Computed values

r2SCAN meta-GGA run on Sc3Co (space group Pnma) finished: unit cell volume (Z = 4) = 322.2 Å³, volume per atom = 20.14 Å³
r2SCAN meta-GGA run on Th2ZrN3 (space group P-3m1) finished: conventional cell volume (Z = 1) = 91.92 Å³
r2SCAN meta-GGA run on Sc4CCl5 (space group C2/m) finished: cell volume V (Z = 2) = 395.8 Å³
PET-OMat-S (machine-learned potential) run on MoCo9 (space group P-6m2) finished: cell volume = 113.8 Å³, number of atoms in the cell = 10
DFT (PBEsol) run on BiMnO3 (space group C2/c) finished: unit-cell volume (Z = 8) = 475.6 Å³
HSE06 hybrid DFT run on Al2WO5 (space group P-1) finished: unit cell volume = 350.1 Å³, number of atoms in the cell = 32, volume per atom = 10.94 Å³
PET-OMAD-S (machine-learned potential) run on HfZrRu2Sb2 (space group R3m) finished: unit cell volume (hexagonal axes) = 366.5 Å³, number of atoms in the cell = 18
r2SCAN meta-GGA run on CaY5Se6 (space group C2/m) finished: cell volume = 578.4 Å³, number of formula units Z = 2, volume per atom = 24.10 Å³
SCAN+rVV10 run on WC-type MoN (space group P-6m2) finished: cell volume V = 20.05 Å³, number of atoms in the cell = 2, volume per atom = 10.02 Å³
rev-vdW-DF2 run on Hf4PbGeAs6 (space group I-42m) finished: unit cell volume (24 atoms) = 486.0 Å³
DFT (PBEsol) run on SrTa2O6 (space group Pbam) finished: volume of the conventional unit cell (Z = 2) = 238.7 Å³
r2SCAN+rVV10 run on cinnabar-type HgSe (space group P3221) finished: unit cell volume = 156.7 Å³, number of formula units Z = 3
r2SCAN meta-GGA run on Tl2Ba2CuO6 (space group Cmce) finished: unit cell volume (Z = 4) = 706.6 Å³
SevenNet-0 (machine-learned potential) run on RuRh (space group P2/m) finished: unit cell volume = 113.0 Å³, number of formula units Z = 4
PET-OMat-S (machine-learned potential) run on Ga4N3As (space group Pmm2) finished: unit cell volume = 112.7 Å³, number of formula units Z = 1
r2SCAN meta-GGA run on LiSrGaN2 (space group C2/m) finished: cell volume V = 779.4 Å³, number of atoms in the cell = 60